First-principles data

(211) Ga(NO2)(NO3)4 surface [I-4, tetragonal] by r²SCAN+rVV10 (remark: may be polar) => surface energy 0.24 J/m2
(131) Bi2TeO6 surface [Cmce, orthorhombic] by DFT (r2SCAN) => surface energy 0.91 J/m2
AlSiCN [Pmc21], (010) surface by DFT (r2SCAN) => surface energy 1.98 J/m2
(102) perovskite ZnGeO3 surface [Pnma, orthorhombic] by DFT (r2SCAN) => surface energy 1.22 J/m2
BaMnO3 [P-6m2], (10-13) surface by DFT (r2SCAN) => surface energy 1.16 J/m2
NbNiAl [Imma], (110) surface by DFT (r2SCAN) => surface energy 2.51 J/m2
(100) BaAlSiF surface [P4/nmm, tetragonal], t_film = 12.6 Å by r²SCAN+SOC (remark: doubtful: it includes the strain energy of another functional's geometry) => surface energy 0.74 J/m2
ZrNb3Mn6Si2 [P3m1], (10-12) surface by DFT (r2SCAN) => surface energy 2.44 J/m2
Pd2AgCu3 intermetallic [P4/mmm, tetragonal], (101) slab, t_film = 11.4 Å by DFT (r2SCAN) => surface energy 1.66 J/m2
chromium titanium zirconium nitride (CrTiZrN3) [I4mm, tetragonal], (110) slab, t_film = 6.5 Å by r²SCAN+rVV10 (remark: doubtful: it includes the strain energy of another functional's geometry) => surface energy 1.50 J/m2
Ba3MgIr2O9 [P63/mmc], (11-20) surface, ending in 3 O over Ba3MgIr2O3 by DFT (r2SCAN) => surface energy 0.93 J/m2
(100) zincblende GaBi surface by r²SCAN+rVV10 => surface energy 0.63 J/m2
La2MgCu2 intermetallic [P4/mbm, tetragonal], (201) slab, outermost layer Cu, subsurface La by DFT (r2SCAN) => surface energy 0.88 J/m2
(11-20) EuHg7Zn8Se8S8 surface [R3m, rhombohedral] by r²SCAN+rVV10 (remark: perhaps lowered by a distortion) => surface energy 0.47 J/m2
hafnium oxide (Hf8O15) [Imm2, orthorhombic], (101) slab by DFT (r2SCAN) => surface energy 1.30 J/m2
BaRhSn intermetallic [Pnma, orthorhombic], (101) slab by DFT (r2SCAN) => surface energy 0.41 J/m2
cadmium aluminum oxide (CdAl2O4) [R-3, rhombohedral], (4-3-11) slab by DFT (r2SCAN) (remark: perhaps lowered by a distortion) => surface energy 1.44 J/m2
(331) Al8SbAs7 surface [F-43m, cubic] by DFT (r2SCAN) (remark: may be polar) => surface energy 1.03 J/m2
sodium titanium oxide (Na2Ti5O10) [Cmcm, orthorhombic], (001) slab by DFT (r2SCAN) => surface energy 0.40 J/m2
zirconium titanium telluride (ZrTiTe4) [P2/m, monoclinic], (001) slab, outermost layer 2 Te, subsurface ZrTi by r²SCAN+rVV10 => surface energy 0.19 J/m2
HfPt8 intermetallic [I4/mmm, tetragonal], (411) slab by r²SCAN+rVV10 => surface energy 2.41 J/m2
Sc2CuGa8 intermetallic [P4/mmm, tetragonal], (113) slab by DFT (r2SCAN) => surface energy 0.80 J/m2
indium tin fluoride (InSnF3) [Cm, monoclinic], (20-1) slab by r²SCAN+rVV10 (remark: perhaps lowered by a distortion) => surface energy 0.38 J/m2
Hf5Ru4Ni [P4/mmm], (101) surface, 12.5 Å film by DFT-PBEsol (remark: doubtful: the cells may differ in a second way, such as a distortion that only some of them made, so their differences needn't come from the stated change) => surface energy 2.89 J/m2